At the r²SCAN+rVV10 level, Cs3BiBr6 [P42/m] shows an energy of formation of -1.63 eV per atom.
At the r2SCAN level, MnWB$_{2}$ [Amm2] shows a volume of 9.6 Å³ per atom.
At the r2SCAN level, LiPbInO4 [Imma, no. 74] shows a distance to the next valence band of 0.02 eV.
According to r2SCAN, AlCo$_{4}$Fe [C2/m] has a volume of 11.4 Å³ per atom.
According to r2SCAN, Sr3Ni2Zn9 [Immm] has an interband ε2 (0.5 eV) of 109, an interband ε2 (0.75 eV) of 52, an interband ε2 (1 eV) of 33, an interband ε2 (1.25 eV) of 22, an interband ε2 (1.5 eV) of 17 and an interband ε2 (2 eV) of 14.
At the r2SCAN level, ZnAu$_{3}$La$_{2}$Ge$_{4}$ [P$\bar{4}$m2] shows a states at the Fermi level per eV per atom of its element (La 5d) of 0.38, a states at the Fermi level per eV per atom of its element (La 4f) of 0.097, a states at the Fermi level per eV per atom of its element (Au 5d) of 0.10, a states at the Fermi level per eV per atom of its element (Zn 3d) of 0.010, a states at the Fermi level per eV per atom of its element (Ge 4s) of 0.036 and a states at the Fermi level per eV per atom of its element (Ge 4p) of 0.29.
According to r²SCAN+U, NpHgCs$_{2}$Br$_{6}$ [Pmmn] has a largest spin moment within a sphere of 2.99 μB.
According to r²SCAN+D4, wolframite-type TaInO$_{4}$ has a bulk modulus of 192 GPa. Experimentally, it has a bulk modulus of 179 GPa (wolframite).
At the r²SCAN shifted to the HSE06 gap level, NpCeRb$_{2}$N$_{4}$ [P2/m] shows a refractive index at 589 nm (nearly perpendicular to the ab plane) of 2.32, a refractive index at 589 nm (along b) of 2.88 and a refractive index at 589 nm (at 6° from a) of 3.04.
At the r2SCAN level, NiDySb$_{2}$ [P4/nmm] shows a density of 8.75 g/cm³.
According to PBEsol, SnPb$_{3}$S$_{4}$ [C2/c] has a volume of 25.1 Å³ per atom.
At the PBE0 level, a Sc–Si defect pair (Sc$_{Hf}$–Si$_{Hf}$) in ZrHfO$_{4}$ [Pc] (an ordered alloy) shows a binding energy (positive if they attract) (Sc_Hf(-1) + Si_Hf(+1) → Sc_Hf–Si_Hf(0)) of 0.31 eV and a binding energy (positive if they attract) (Sc_Hf(-1) + Si_Hf(0) → Sc_Hf–Si_Hf(-1)) of 0.10 eV.